DFT results

DFT (r2SCAN) run on (100)-oriented NbFeAs surface (Pnma, No. 62), terminated by Nb over Fe finished: work function = 4.36 eV
r²SCAN+rVV10 run on C24H28Co2 (P-1) finished: shear modulus = 6.5 GPa, Young's modulus = 16.2 GPa, Poisson ratio = 0.25, density = 1.55 g/cm³, hydrostatic bulk modulus = 10.9 GPa, universal anisotropy index = 1.0
DFT (r2SCAN) run on KPbO2 (P-1, No. 2) finished: energy above hull = 0.0 meV/atom, cohesive energy = 3.71 eV/atom, density = 6.51 g/cm³, formation energy with spin-orbit coupling = -1.313 eV/atom
DFT (r2SCAN) run on Zr4GeC2Sb (P-6m2, No. 187) finished: field gradient Vzz (Sb) = -22.7 ×10²¹ V/m², field gradient's asymmetry (Sb) = 0.00, quadrupole coupling size (Sb) = 298 MHz, highest NQR line (Sb) = 89.5 MHz
PET-OMAD-S (machine-learned potential) run on Ti2ZnRh5 (I4/mmm, No. 139) finished: elastic constant C44 = 140.6 GPa, Poisson's ratio (Hill average) = 0.285, longitudinal speed of sound in a polycrystal = 5.901 km/s, transverse speed of sound in a polycrystal = 3.234 km/s, elastic Debye temperature = 449.1 K
DFT (r2SCAN) run on HfTiCoIn (P4mm, No. 99), uniaxial strain ε = +1% along [110] finished: net moment = 0.36 μB/atom
r²SCAN+rVV10 run on Cu(111) on MgF2(110) (rutile structure) (remark: this method failed a lab check: a work of adhesion's change between two substrates) finished: work of separation = 0.56 J/m², work of adhesion (at most twice the metal's surface energy) = 0.56 J/m², contact angle = 134 degrees
AM05 run on dihafnium sulfide (P6_3/mmc, No. 194), uniaxial [1-100] strain of -2.4%, laterally clamped (remark: doubtful) finished: density of states within about 0.2 eV of the Fermi level = 0.482 states/eV per atom
r²SCAN shifted to the HSE06 gap + SOC run on YBiTeO6 (P-31c, No. 163) finished: onset of direct absorption at 1 per μm = 3.19 eV, calculated onset above band gap = 0.11 eV, onset of direct absorption at 10 per μm = 3.74 eV, direct absorption at 589 nm = 0.00 per μm, efficiency of an ideal solar cell 0.5 μm thick by direct absorption = 2.8 %
DFT (r2SCAN) run on LiBa2OsO6 (Fm-3m, No. 225) finished: absorption of a small sphere in water (400 to 700 nm) = 8.0 μm²/μm³, absorption of a small sphere in water (700 to 1350 nm) = 0.19 μm²/μm³
DFT (PBEsol) run on AlIn3P3Sb (Pm, No. 6) finished: lowest optical phonon at the zone centre (negative if imaginary) = 42.13 cm⁻¹
DFT (r2SCAN) run on (103)-oriented Ag2NiF6 surface (P4_2/mnm, No. 136) finished: surface energy = 0.44 J/m2
r²SCAN+rVV10 run on Sr8As5S (I-4) finished: states at the Fermi level per eV per atom of its element (Sr 4d) = 0.21, states at the Fermi level per eV per atom of its element (As 4s) = 0.004, states at the Fermi level per eV per atom of its element (As 4p) = 1.17, states at the Fermi level per eV per atom of its element (S 3p) = 0.066
DFT (r2SCAN) run on BaSrMg2Co2Ga4 (P4/mmm, No. 123), SL with (m, n) = (1, 1) finished: bulk modulus = 64 GPa
r²SCAN+rVV10 run on SrScSb (P4/nmm) finished: wavelength (dip in reflectance) = 620 nm, reflectance (dip in reflectance) = 25 %
DFT (r2SCAN) run on NiAlW2O8 (P1, No. 1) finished: Curie Weiss temperature = -135 K
DFT (r2SCAN) run on CaIrN (P4_2/mmc, No. 131) finished: states at the Fermi level per eV per atom of its element (Ca 3d) = 0.11, states at the Fermi level per eV per atom of its element (Ir 5d) = 0.49, states at the Fermi level per eV per atom of its element (N 2p) = 0.20
r²SCAN+rVV10 run on (20-1)-oriented aluminum antimonide surface (Cm, No. 8) finished: surface energy = 0.63 J/m2
r²SCAN+rVV10 run on amorphous Nb58Zr30Ti7Hf5 oxide (remark: a learned potential made the glass) finished: density = 4.882 g/cm³, Young's modulus = 89.633 GPa, mean coordination of the cations = 5.930, mean bond length = 2.019 Å, formation energy = -3.132 eV/atom
DFT (r2SCAN) run on ordered Mg0.5Cd0.5Se (P-4m2, No. 115), neutral vacancy on the Cd sublattice (VCd), Cd-rich finished: defect formation energy = 4.17 eV
r²SCAN+rVV10 run on Ac3OsBr3 (P21/m) finished: energy of formation = -1.40 eV/atom
r²SCAN+rVV10 run on B35C65 glass (2.583 g/cm3) (remark: a learned potential made the glass) finished: harmonic heat capacity (100 K) = 0.121 J/(g K), harmonic heat capacity (150 K) = 0.290 J/(g K), harmonic heat capacity (200 K) = 0.488 J/(g K), harmonic heat capacity (250 K) = 0.688 J/(g K), harmonic heat capacity (300 K) = 0.876 J/(g K), harmonic heat capacity (400 K) = 1.19 J/(g K)
PBEsol+SOC run on MnPtNi2 (P4/mmm, No. 123), same cell size and shape as MnPtPd2 finished: density of states within about 0.2 eV of the Fermi level = 0.991 states/eV per atom, largest spin moment on one atom = 3.640 μB, largest orbital moment on one atom, in size = 0.043 μB
DFT (r2SCAN) run on MoAs2 (C2/m), +4.5% uniaxial strain along [001], other dimensions held (remark: without LO-TO splitting) finished: top optical phonon = 284 cm-1